First-principles data

PET-MAD-S 1.6 (machine-learned potential) predicts that InGaB₃As₅ [Cm] has a unit-cell volume of 354.0 Å³, a number of atoms in the cell of 20 and a volume per atom of 17.70 Å³. r2SCAN gives ScRu₂Ga [P4/mmm] a unit-cell volume of 59.84 Å³ and a number of formula units Z of 1. MACE-MPA-0 (machine-learned potential) predicts that K3B2TaNb2O12 [Amm2] has a unit-cell volume (Z = 2) of 546.6 Å³. r2SCAN gives Ra2ScNpO6 [Fm-3m] a unit-cell volume of 630.0 Å³ and a number of atoms in the cell of 40. PET-OMAD-S (machine-learned potential) gives TaNb₂B₂ [P4/mbm] a unit-cell volume of 124.6 Å³ and a number of atoms in the cell of 10. PBE gives ScTcC₂ [R3̄m] a unit-cell volume (hexagonal axes) of 130.2 Å³, a number of atoms in the cell of 12 and a volume per atom of 10.85 Å³. r2SCAN+rVV10 gives rhodium(III) oxide hydroxide (RhO₂H) [P2₁3] a unit-cell volume (16 atoms) of 123.7 Å³. r2SCAN+D3(BJ) gives Ga₄SeS₃ [P1] a unit-cell volume of 178.4 Å³ and a number of formula units Z of 1. rev-vdW-DF2 gives orthorhombic tin(II) selenide [Pnma] a unit-cell volume of 218.1 Å³, a number of atoms in the cell of 8 and a volume per atom of 27.26 Å³. r2SCAN gives Ti₂CN [P4/mmm] a unit-cell volume of 39.11 Å³, a number of atoms in the cell of 4 and a volume per atom of 9.778 Å³. r2SCAN predicts that PdPt₃Sc₄O₁₄ [Pmna] has a unit-cell volume of 477.4 Å³ and a number of formula units Z of 2. r2SCAN gives Ga₅Al(BO₃)₆ [P3̄] a unit-cell volume (Z = 1) of 253.8 Å³ and a volume per atom of 8.460 Å³. PBE gives Lu₄FeIn₆Ga₆ [Im3̄m] a unit-cell volume (34 atoms) of 712.3 Å³. PBEsol gives Ba₂SbNbTe₆ [P3̄m1] a unit-cell volume of 334.7 Å³, a number of atoms in the cell of 10 and a volume per atom of 33.47 Å³. GFN1-xTB (tight binding) gives Ga₂Al₃As₅ [I4̄m2] a unit-cell volume of 451.8 Å³ and a number of formula units Z of 2. PET-OMat-S (machine-learned potential) predicts that erbium oxyselenide (Er₂O₂Se) [P3̄m1] has a unit-cell volume of 84.96 Å³ and a number of atoms in the cell of 5. r2SCAN+D3(BJ)-ATM predicts that Lu₄Se₃O₄ [Amm2] has a unit-cell volume of 370.7 Å³ and a number of atoms in the cell of 22. PBEsol gives Ti₃Nb₃Al₂C₄ [P3m1] a unit-cell volume of 154.0 Å³ and a number of atoms in the cell of 12. LDA predicts that CaSn₂Te₃ [Immm] has a unit-cell volume (12 atoms) of 364.9 Å³. r2SCAN gives Ti₂TaAl₃ [Cmmm] a unit-cell volume (12 atoms) of 193.9 Å³. r2SCAN predicts that Y₆Mg₅Au [Cmmm] has a unit-cell volume of 641.0 Å³, a number of formula units Z of 2 and a volume per atom of 26.71 Å³. MACE-MPA-0 (machine-learned potential) predicts that RhSn₂ [Cmce] has a unit-cell volume (24 atoms) of 497.7 Å³ and a volume per atom of 20.74 Å³. r2SCAN predicts that TiTaIr₂ [P4/mmm] has a unit-cell volume (Z = 1) of 61.28 Å³ and a volume per atom of 15.32 Å³. SG4 gives LiAgHgSnS₃Te [P1] a unit-cell volume of 199.6 Å³ and a number of formula units Z of 1. r2SCAN+U+rVV10 predicts that Bi₂NiF₈ [C2/m] has a unit-cell volume (22 atoms) of 276.8 Å³. r2SCAN+rVV10 predicts that TiMnTe₄ [P3̄m1] has a unit-cell volume of 162.6 Å³ and a number of formula units Z of 1. PBEsol gives ScInAlN₃ [P3m1] a unit-cell volume (6 atoms) of 64.08 Å³. LDA predicts that TiZnSi [Cmcm] has a unit-cell volume (Z = 4) of 170.4 Å³ and a volume per atom of 14.20 Å³. WC predicts that chalcopyrite zinc tin diphosphide [I4̄2d] has a unit-cell volume (Z = 4) of 356.3 Å³. PBE predicts that ScCr₄As₂ [P4₂/mnm] has a unit-cell volume of 196.3 Å³, a number of formula units Z of 2 and a volume per atom of 14.02 Å³. r2SCAN gives CsPOBrCl₃ [P1] a unit-cell volume (Z = 1) of 206.4 Å³ and a volume per atom of 29.48 Å³. r2SCAN predicts that CsNbTeBr₄ [Imm2] has a unit-cell volume (14 atoms) of 543.2 Å³.